{"formula": "Ti2CGe MAX phase", "sg": "P63/mmc", "experiment": "resistivity = 30 μΩ cm (211 MAX phase, 300 K)", "xc": "DFT-PBEsol", "electron-phonon resistivity at 300 K [μΩ·cm]": 16}
{"formula": "rock-salt TiC", "case": "+1.2% biaxial strain in the (001) plane", "experiment": "unstrained TiC (Fm-3m): resistivity = 70 μΩ cm (ceramic, 293 K)", "xc": "DFT-r2SCAN", "electron-phonon resistivity at 300 K [μΩ·cm]": 13}
{"formula": "CaCu5", "sg": "P6/mmm", "xc": "DFT-PBEsol", "electron-phonon resistivity at 300 K [μΩ·cm]": 6}
{"formula": "TaMo", "sg": "Pm-3m", "case": "on the lattice of WMo", "xc": "DFT-r2SCAN", "electron-phonon resistivity at 300 K [μΩ·cm]": 4}
{"formula": "MoSi2-type Hf2Cu", "xc": "DFT-PBEsol", "electron-phonon resistivity at 300 K [μΩ·cm]": 25}
{"formula": "RuIrAgMo", "sg": "P3m1", "xc": "DFT-PBEsol", "electron-phonon resistivity at 300 K [μΩ·cm]": 15}
{"formula": "IrO2", "sg": "P42/mnm", "case": "+2.4% biaxial strain in the (001) plane", "experiment": "unstrained IrO2 (rutile, P42/mnm): resistivity = 35 μΩ cm (bulk)", "xc": "DFT-PBEsol", "electron-phonon resistivity at 300 K [μΩ·cm]": 9}
{"formula": "WMoCAl", "sg": "P3m1", "case": "on the lattice of WMoCSi", "xc": "DFT-r2SCAN", "electron-phonon resistivity at 300 K [μΩ·cm]": 35}